First-principles data

Compound & Space group & System & Method & Remark & Enthalpy of formation [eV per atom] & observed \\
\hline
Pt1 Re1 & P-3m1 & - & r2SCAN & - & -0.1 & - \\
Cu4 Sc2 Zn3 & C2/m & - & r2SCAN & - & -0.2 & - \\
Ge1 Si1 Ta1 V2 Zr1 & Pm & - & PBEsol & - & -0.7 & - \\
Cu2 F6 Sr1 & P2$_1$/c & - & r2SCAN & - & -2.6 & - \\
Bi1 Ge1 Rb1 S4 & P2$_1$/c & - & RPBE & it relaxed far from the starting structure & -0.6 & - \\
Hg1 Mn1 Se1 Te1 & P-4m2 & - & PBEsol & not the ground state & -0.1 & - \\
gamma-Fe$_2$WO$_6$ & - & - & r²SCAN+U & - & -1.9 & - \\
Np1 S6 Tl3 U2 & C2/m & - & r²SCAN+rVV10 & - & -1.4 & - \\
CaCu0.5Au1.5Si2 & I4/mmm & random alloy & r2SCAN & - & -0.5 & - \\
Ce3 Li1 S4 & Pm-3m & - & r2SCAN & - & -2.2 & - \\
antifluorite lithium selenide & - & - & B3LYP & - & -1.5 & formation enthalpy = -96 kcal/mol (298 K) \\
F6 Ir1 Mg1 & R-3 & - & r2SCAN & - & -2.5 & - \\
Al1 Cu3 Ni2 O6 & C2/m & - & r2SCAN & - & -1.4 & - \\
BaAu2Br8 & I422 & - & r²SCAN+rVV10 & - & -0.8 & - \\
Os1 Pt1 Re8 & P-3m1 & - & r2SCAN & - & -0.1 & - \\
Ca1 Ga1 Ge1 & P6$_3$/mmc & - & r2SCAN & - & -0.6 & - \\
La2Au3Al4Si & P-4m2 & - & r2SCAN & - & -0.8 & - \\
Au1 Pd5 Ti6 & Immm & - & r2SCAN & - & -0.5 & - \\
Au3 La4 Sb8 & P-4m2 & - & r²SCAN+rVV10 & - & -0.9 & - \\
Cs2BaCd2O4 & C2/m & - & rVV10 & doubtful: it includes the strain energy of another functional's geometry & -1.6 & - \\
Ni2 Y1 & Cmcm & - & r2SCAN & - & -0.3 & - \\
Hf8C2N3 & C2/m & - & r2SCAN & - & -1.2 & - \\
β-Sr2SiO4 & P21/c & - & r2SCAN & - & -3.3 & formation enthalpy = -2329 kJ/mol (monoclinic) \\
Ca1 Cs2 O6 P2 & R-3m & - & r2SCAN & - & -2.6 & - \\